We ran TPSS on Nb$_{6}$MoPd (#65) (remark: doubtful: it includes the strain energy of another functional's geometry) and found that its energy relative to the I4/mmm order is -27.21 meV/atom.